Computed values

DFT (r2SCAN) gives K₂HgSnTe₄ (space group #121) a formation energy of -0.70 eV/atom.
DFT (r2SCAN) predicts that a (10-10)-oriented surface of NiPt₃ (space group #194) (terminated by 2 Pt over NiPt) has a surface energy of 1.60 J/m2.